Simulation summary

* GaSbP2 (space group P-4m2): MACE-MPA-0 (machine-learned potential) unit cell volume (4 atoms) 98.67 Å³
* NaNCO (space group R3m): r2SCAN conventional cell volume (hexagonal axes, 12 atoms) 165.5 Å³, volume per atom 13.79 Å³
* CdZn4Te5 (space group I-4m2): PET-OMAD-S (machine-learned potential) volume of the conventional unit cell (20 atoms) 583.6 Å³
* Ni3Ga (space group Pm-3m): AM05 volume of the conventional unit cell (Z = 1) 43.77 Å³
* VOF (space group P21/c): r2SCAN+U conventional cell volume (Z = 4) 121.8 Å³, volume per atom 10.15 Å³
* RbN2 (space group I4/mmm): PBEsol unit cell volume (6 atoms) 125.4 Å³
* CsAu3In6 (space group P-3m1): r2SCAN unit-cell volume 280.6 Å³, number of formula units Z 1
* GeBiSbS4 (space group Cm): optB88-vdW volume of the conventional unit cell (28 atoms) 689.1 Å³, volume per atom 24.61 Å³
* BaPdSiGe2 (space group Fmm2): WC unit cell volume 413.0 Å³, number of formula units Z 4
* LaIr3Si2 (space group P6/mmm): r2SCAN+rVV10 unit cell volume (6 atoms) 99.98 Å³
* Y3Pd (space group Pnma): r2SCAN conventional cell volume (16 atoms) 452.2 Å³, volume per atom 28.26 Å³
* Ag2PbOsCl8 (space group P2/m): r2SCAN+rVV10 cell volume V (12 atoms) 291.8 Å³
* monoclinic silver telluride: r2SCANh volume of the conventional unit cell (12 atoms) 277.4 Å³
* WMoN2 (space group P-6m2): PBEsol conventional cell volume 157.8 Å³, number of formula units Z 4
* In6Se7 (space group P21/m): HSEsol unit cell volume (Z = 2) 657.0 Å³
* C10H9N3O2S2 (space group P-1): r2SCAN+rVV10 cell volume (Z = 2) 551.2 Å³